crystal, symmetry, system, method, remark, result
Ni₈Ga₂Sb, C2/m, -, r²SCAN, -, unscreened Drude plasma frequency ħω_p 4.39 eV; minimum unscreened plasma energy over polarizations 4.20 eV; first (lowest) plasmon energy 17.48 eV; plasmonic figure of merit −ε′/ε″ at 633 nm 0.45; solar absorptivity of the opaque material 38 %; visible transmittance T_vis at a film thickness of 10 nm 32 %
MoVS₃Se, Pm, "ultrathin sheet, number of layers: 1", r2SCAN+D3(BJ), -, cleavage energy 0.49 J m⁻²
Fe₅Co₄, I4/mmm, -, r²SCAN, -, modulus of rigidity 110 GPa; Young's modulus E 279 GPa; Poisson's ratio (μ) 0.27; mass density 8.33 g/cm³; inverse volume compressibility 199 GPa; universal anisotropy index (5G_V/GR + KV/KR − 6) 0.63
Y₂PtPd₃In₂, P3m1, "Ge at the In position (next to 6 Pd), 1 in every 8 substituted", GGA-PBEsol, -, substitution energy -0.06 eV
Ni₃Sn₄, C2/m, isolated Sb solute atom, r²SCAN, it replaces Sn, enthalpy of solution at saturation 0.17 eV; solute misfit volume 0.7 Å³ per solute atom
CeYbS₃, Cmcm, -, r²SCAN, -, "n(Ce 5d) per atom summed over filled states 1.8; n(Ce 4f) per atom summed over filled states 1.0; n(Yb 5d) per atom summed over filled states 1.8; n(Yb 4f) per atom summed over filled states 13.3; ytterbium 4f band centre (filled states only, Fermi level at zero) -1.26 eV"
HfRuGa, P6̄2m, (213̄1) face, r²SCAN, -, surface energy γ 2.02 J m⁻²
C₁₂H₁₂BrIO₂, P1̄, -, r2SCAN+rVV10 shifted to the HSE06 gap, -, refractive index at 589 nm in a direction 16° from the b axis 1.61; index of refraction at 589 nm along a principal axis tilted 54° from a 1.78; index of refraction at 589 nm along a principal axis tilted 36° from a 1.97